According to r2SCAN meta-GGA, Pt2PdMgO6 (Cmmm) has a gap slope with pressure of 16.3 meV/GPa, a theoretical gap slope with log volume of -3.39 eV, a theoretical least direct gap slope with log volume of -3.47 eV and a hydrostatic bulk modulus of 207 GPa.
At the r2SCAN meta-GGA level, lead hydroxyiodide (Pnma) shows a gap slope with pressure of 49.4 meV/GPa, a theoretical gap slope with log volume of -1.21 eV, a theoretical least direct gap slope with log volume of -1.48 eV and a hydrostatic bulk modulus of 24.5 GPa.
At the r2SCAN meta-GGA level, Sn2BeMgP4 (I-4) shows a gap slope with pressure of 31.4 meV/GPa, a theoretical gap slope with log volume of -2.20 eV, a theoretical least direct gap slope with log volume of -2.32 eV and a hydrostatic bulk modulus of 70.1 GPa.
At the r2SCAN meta-GGA level, NaPtAlO4 (Imma) shows a gap slope with pressure of 25.2 meV/GPa, a theoretical gap slope with log volume of -3.75 eV, a theoretical least direct gap slope with log volume of -3.59 eV and a hydrostatic bulk modulus of 149 GPa.
According to r2SCAN meta-GGA, La4Ir6O19 (I23) has a gap slope with pressure of -10.5 meV/GPa, a theoretical gap slope with log volume of 1.44 eV, a theoretical least direct gap slope with log volume of 2.23 eV, a log moment slope with log volume of 0.34 and a hydrostatic bulk modulus of 137 GPa.
According to r²SCAN+rVV10, SnCa2S4 (Pnma) has a gap slope with pressure of -4.8 meV/GPa, a theoretical gap slope with log volume of 0.21 eV, a theoretical least direct gap slope with log volume of 0.14 eV and a hydrostatic bulk modulus of 43.5 GPa.
At the r2SCAN meta-GGA level, Be2Sn2AsP3 (C2) shows a gap slope with pressure of -23.7 meV/GPa, a theoretical gap slope with log volume of 1.81 eV, a theoretical least direct gap slope with log volume of 2.14 eV and a hydrostatic bulk modulus of 76.2 GPa.
At the r²SCAN+U level, MoCrAlO6 (P42nm) shows a gap slope with pressure of -10.6 meV/GPa, a theoretical gap slope with log volume of 2.40 eV, a theoretical least direct gap slope with log volume of 2.39 eV, a log moment slope with log volume of 0.21 and a hydrostatic bulk modulus of 228 GPa.
At the r2SCAN meta-GGA level, palladium(II) selenide (P42/mbc) shows a gap slope with pressure of -1.6 meV/GPa, a theoretical gap slope with log volume of 0.17 eV, a theoretical least direct gap slope with log volume of -0.75 eV and a hydrostatic bulk modulus of 104 GPa.
At the r²SCAN+U level, Y3Ga3Cr2O12 (Ia-3d) shows a gap slope with pressure of 10.3 meV/GPa, a theoretical gap slope with log volume of -1.81 eV, a theoretical least direct gap slope with log volume of -1.73 eV, a log moment slope with log volume of 0.12 and a hydrostatic bulk modulus of 177 GPa.
According to r2SCAN meta-GGA, CaLaGaO4 (Pnma) has a gap slope with pressure of 31.9 meV/GPa, a theoretical gap slope with log volume of -3.65 eV, a theoretical least direct gap slope with log volume of -2.54 eV and a hydrostatic bulk modulus of 114 GPa.
At the r2SCAN meta-GGA level, ScKFr2F6 (Fm-3m) shows a gap slope with pressure of 153 meV/GPa, a theoretical gap slope with log volume of -5.69 eV, a theoretical least direct gap slope with log volume of -6.52 eV and a hydrostatic bulk modulus of 37.2 GPa.